InLaCuGa2 (I-4m2)
functional: MACE-MPA-0 (machine-learned potential)
lowest zone-centre optic mode frequency (negative when imaginary): 31.94 cm-1

PrCu3Ru4O12 (Im-3)
functional: r²SCAN+U
wavelength at the reflectance minimum: 660 nm
reflectivity at the dip: 17 %

RhPb₂F₇ (P2₁/c, monoclinic)
functional: r²SCAN
m*_DOS (electrons): 3.4 m_e
effective conduction band density of states (300 K): 1.6e+20 per cm³
energy offset of the second conduction band from the first: 0.00 eV
hole effective mass: 7.3 m_e
hole DOS effective mass: 5.6 m_e
effective density of states in the valence band at room temperature: 3.3e+20 per cm³

Pt₄Ca₂Ge₃ (Cmce, orthorhombic)
functional: r²SCAN
mean Bader charge on calcium atoms: 1.41 e
mean Bader charge on platinum atoms: -0.95 e
mean Bader charge on germanium atoms: 0.33 e

Sr2CaV2O8 (R-3m)
functional: r²SCAN
electron eff. mass (ab plane): 2.6 m_e
electron effective mass along c: 2.4 m_e

NbCaSi₂O₇ (C2, monoclinic)
functional: HSE
max abs(m) in Nb atomic spheres: 0.48 μ_B

Ta2MoGa (P4/mmm)
functional: PET-MAD-S 1.6 (machine-learned potential)
elastic stiffness constant C44: 61.55 GPa
νH: 0.327
longitudinal acoustic velocity (polycrystalline average): 4.358 km/s
transverse sound velocity vt of the polycrystalline aggregate: 2.210 km/s
Debye temperature from elastic wave velocities: 289.8 K

MnLiHP₂O₇ (P1̄, triclinic)
functional: r²SCAN+U
O 2p orbital occupancy per atom: 5.1
occupied O 2p band centre relative to the VBM: -4.42 eV